{"compound": "Al8P4As3Sb", "space_group": "P3m1", "method": "DFT (r2SCAN)", "unit cell volume (16 atoms) [Å³]": 358.7}
{"compound": "IrCo2Mn3Si6", "space_group": "C2/m, monoclinic", "method": "DFT (r2SCAN)", "unit cell volume [Å³]": 261.2, "number of atoms in the cell": 24}